First-principles data

According to HSE06, rhombohedral PrCsS2 in No. 166 (remark: 4f levels left out) has a calculated band gap of 3.01 eV. At the SCAN level, monoclinic WTiVSi6 in No. 3 (keeping the ZrTiWSi6 lattice) shows a calculated band gap of 0.00 eV.